Compound  Symmetry  Case  Method  Remark  Result  observed
NiMnSc2O6  P21/c  (111) surface, ending in 3 O over 2 O  r2SCAN+U  -  sphere-integrated magnetic moment of the topmost manganese atoms 2.54 μB; sphere-integrated magnetic moment of the topmost nickel atoms 1.62 μB  -
Y5Te5S2  C2/m  -  r2SCAN+rVV10  -  E$_{f}$ -1.85 eV/atom  -
ZnPd$_{2}$MgSc$_{4}$  No. 166  -  r2SCAN  -  worst-axis resistivity scaling figure of merit ρ$_{0}$ × λ 16.3 ×10⁻¹⁶ Ω m²  -
ZrNi2Si2  I4/mmm  interstitial H  r2SCAN  -  interstitial hydrogen binding energy -0.66 eV; excess volume of the cell with one added H atom over the pristine cell 2.2 Å3; change in total magnetic moment of the cell on adding one H atom 0.00 μB  -
Al$_{2}$Zn$_{2}$YCa  No. 164  -  r2SCAN  -  magnitude of C$_{Q}$(Al) 10.6 MHz; highest zero-field quadrupole resonance frequency of the Al nuclei 3.18 MHz  -
AlGa4Sb3As2  R3m  -  PBEsol  -  mean atomic volume 26.4 Å^3/atom  -
Cr$_{3}$TlSe$_{5}$  No. 12  -  r2SCAN  -  bulk-to-shear modulus ratio 1.66; longitudinal wave speed c$_{L}$ 3.66 km/s; transverse sound velocity 2.12 km/s; average speed of sound 2.35 km/s; Debye temperature (Θ$_{D}$) 249 K; κ$_{ph}$,min 0.55 W/m·K  -
Pt$_{2}$TiScCa  No. 119  -  r2SCAN  -  mean atomic volume 21.2 Å^3/atom  -
ScTb$_{3}$Na$_{4}$S$_{8}$  No. 166  -  r2SCAN shifted to the HSE06 gap  -  n(0) 2.25; electronic part of the relative permittivity (ε$_{el}$) 5.07; index of refraction n for 589 nm light 2.37; long-wavelength birefringence 0.130; 589 nm birefringence 0.166; Abbe number (ν$_{d}$) 14  -
TiVW2  F-43m  -  HSEsol  -  mean atomic volume 14.9 Å^3/atom  -
Tl2Po3  C2/c  -  r2SCAN+rVV10  -  Tl 6s orbital occupancy per atom 1.9; mean energy of the filled thallium 6s states measured from the valence band edge -5.46 eV; Tl 6p orbital occupancy per atom 1.2; mean energy of the filled thallium 6p states measured from the valence band edge -3.86 eV; Po 6p orbital occupancy per atom 4.0; mean energy of the filled polonium 6p states measured from the valence band edge -2.38 eV  -
RhLiKF$_{6}$  No. 149  -  r2SCAN  -  magnetic moment at the Rh site 0.60 μB; magnetic moment at the F site 0.04 μB  -
AsTeSe2  P1  -  r2SCAN and r2SCAN+rVV10  -  highest polar LO phonon frequency 272 1/cm  -
Si$_{7}$C$_{4}$Ge$_{3}$  No. 146  N substituting for C (site 2 of 2), doped with 6.25% nitrogen  r2SCAN  -  computed maximum bandgap in the neighbourhood of the Fermi energy 0.819 eV; computed highest occupied to lowest unoccupied eigenvalue gap 0.000 eV  -
LaSiO$_{3}$F  No. 190  temp. 300 K  r2SCAN  -  median mean free path of heat carriers 21 nm; κ-weighted median phonon speed 2.7 km/s; median heat-carrier lifetime 6.3 ps  -
film of I4/mmm ZrH$_{2}$(101) on P2$_{1}$/c As$_{2}$Se$_{3}$(010), lattice match 2  -  -  r2SCAN+rVV10  -  minimum interfacial distance 2.45 Å; dipole potential step across the interface -0.658 eV  -
CdCu$_{4}$Ho  No. 216  -  r2SCAN  -  C11 178 GPa; C12 86.9 GPa; C44 62.9 GPa  -
Ga$_{2}$BiOF$_{7}$  No. 44  electron transport  r2SCAN + spin-orbit coupling  -  peak τ-scaled power factor σS²/τ at 300 K 14 ×10¹⁰ W/(m K² s); peak τ-scaled power factor σS²/τ at 600 K 28 ×10¹⁰ W/(m K² s); peak τ-scaled power factor σS²/τ at 900 K 32 ×10¹⁰ W/(m K² s)  -
MgPd3Ag2  P-3m1  -  EAM (force field)  -  frequency of the lowest Γ-point optical mode (negative values denote imaginary frequencies) 56.08 1/cm  -
Al2Te5  C2/m  (10-1) surface, ending in half a plane of Te over Te and Te  r2SCAN+rVV10  -  computed surface band gap 1.17 eV  -
PtNi  No. 26  Pd substituting for Ni (next to 6 Ni and 6 Pt), 1 out of 12  GAM  -  density of states within about 0.4 eV of the Fermi energy 1.406 states/eV per atom; spin polarisation of the electronic states near the Fermi level -60.81 %; net spin magnetic moment per cell 14 μB; maximum site-projected spin moment 0.894 μB  -
InSc$_{5}$Ge$_{2}$  No. 140  -  r2SCAN  -  imaginary part of the interband dielectric function at 3 eV 11; imaginary part of the interband dielectric function at 5 eV 8.6  -
Cd$_{2}$Pt$_{2}$SeTe$_{3}$  No. 139  -  LDA  -  density of states within about 0.2 eV of the Fermi energy 0.463 states/eV per atom  -
ScAl5N6  P31m  neutral Al vacancy (site 2 of 2), 36-atom cell  CAM-B3LYP  doubtful  computed maximum bandgap in the neighbourhood of the Fermi energy 3.836 eV  -
IrSr$_{3}$  No. 182  -  MACE-MPA-0 (machine-learned potential)  -  G$_{H}$ 11.39 GPa; VRH Young's modulus 29.44 GPa; elastic constant C$_{11}$ 36.05 GPa; elastic constant C$_{12}$ 15.91 GPa; elastic constant C$_{13}$ 17.39 GPa; elastic constant C$_{33}$ 39.46 GPa  -
Nb$_{2}$Ba$_{4}$TeO$_{12}$  No. 160  vacant Nb site, site 3a: 0 0 0.29  r2SCAN with HSE06 band edges  -  (+1/0) charge transition level below the CBM 3.75 eV  -
In2O3  Pbca  (010) surface, ending in O over O and O, from the bulk band edges  r2SCAN  -  surface ionization potential 7.31 eV  In2O3 (Ia-3): surface ionisation energy = 8.15 eV
film of P4/mmm MnGa(001) on Imma Zn$_{2}$SnO$_{4}$(001) [spinel (100)]  -  -  r2SCAN+rVV10  -  minimum interfacial distance 1.93 Å  -
Ni$_{0.46}$Fe$_{0.2}$Co$_{0.19}$Ta$_{0.15}$ metallic glass  -  -  r2SCAN  a learned potential made the glass  material density 10.562 g/cm3; formation energy relative to the pure elements 0.002 eV/atom  -
ZnIr$_{3}$Mg$_{6}$  No. 12  -  r2SCAN  -  V$_{zz}$(Zn) -14.2 ×10²¹ V/m²; EFG asymmetry parameter η at the Zn site 0.00; magnitude of C$_{Q}$(Zn) 41.9 MHz; highest zero-field quadrupole resonance frequency of the Zn nuclei 12.6 MHz  -
Sn$_{3}$AlNb$_{12}$  No. 47  -  r2SCAN  -  real part of the relative permittivity at 633 nm 2.2; ε$_{2}$ at 633 nm 26  -
Zn$_{5}$Rh$_{6}$Cr  No. 65  -  r2SCAN  -  bulk modulus B 198 GPa  -